First-principles data

When the trigonal ThCu₂P₂ (0001)/tetragonal Ag₂BaGeS₄ (100) heterointerface is calculated with r2SCAN+rVV10 with HSE06 band edges, the valence offset (film less substrate) is 0.870 eV and the conduction offset (film less substrate) is -0.407 eV.
We ran r2SCAN+rVV10 with HSE06 band edges on the cubic BP (110)/orthorhombic GdScO₃ (100) heterointerface (remark: 4f levels left out) and found that its valence offset (film less substrate) is 3.09 eV and its conduction offset (film less substrate) is -1.24 eV.